Crystal, Symmetry, Theory, Result, measured
Sr₂InSi₂, P4/mbm, r²SCAN, reflectance (λ = 450 nm) 44 %; reflectance (λ = 550 nm) 51 %; reflectance (λ = 633 nm) 48 %; reflectance (λ = 650 nm) 47 %, -
IrRhPt₁₀, C2/m, r²SCAN, mean atomic volume 15 Å³/atom, -
La2Pd4Ge3Si, P-4m2, r²SCAN, L* 75; colour parameter a* 0.00; b* coordinate in CIELAB colour space 7; colour coordinate C* (CIELAB) 7, -
FeVO₄, Cc, r2SCAN+U, heat of formation -2.0 eV/atom, FeVO4 (P-1): formation enthalpy -277.72 kcal/mol (298 K)